First-principles data

At the PET-OMat-S+D3(BJ) (machine-learned potential) level, Al4Te2SeS (P3m1, no. 156) shows a cell volume (8 atoms) of 212.1 Å³.
According to HSE06 hybrid DFT, CsRbK2Ca4Sb4 (I4mm, no. 107) has a unit-cell volume of 986.7 Å³, a number of formula units Z of 2 and a volume per atom of 41.11 Å³.
According to B3LYP, Ba2GdInTe5 (Cmc21) has a volume of the conventional unit cell of 1432 Å³ and a number of formula units Z of 4.
According to HSE06 hybrid DFT, Ga4Al2O9 (P-3c1, no. 165) has a volume of the conventional unit cell (30 atoms) of 276.9 Å³.
At the HSE06+D3 level, YSiTe3 (P-31m) shows a volume of the conventional unit cell (Z = 2) of 337.1 Å³.
At the HISS+SOC level, Ti3TaCd2C2 (P3m1) shows a conventional cell volume of 118.6 Å³ and a number of formula units Z of 1.
According to r2SCAN meta-GGA, Cu2OCl2 (Fddd, no. 70) has a conventional cell volume (40 atoms) of 706.0 Å³.
At the DFT (PBE) level, tungsten diphosphide (Cmc21, no. 36) shows a unit cell volume (12 atoms) of 178.8 Å³.
According to DFT (PBEsol), fcc ruthenium has a volume of the unit cell of 53.43 Å³ and a number of atoms in the cell of 4.
According to r2SCAN meta-GGA, Rb2NbO3 (C2/m, no. 12) has a unit cell volume of 442.1 Å³ and a number of formula units Z of 4.
According to HSE06 hybrid DFT, MgPt4Ni2Pd2 (Imm2, no. 44) has a unit-cell volume (18 atoms) of 262.2 Å³.
At the DFT (PBEsol) level, PdCu3Au3In5 (P3m1, no. 156) shows a unit cell volume (12 atoms) of 231.3 Å³.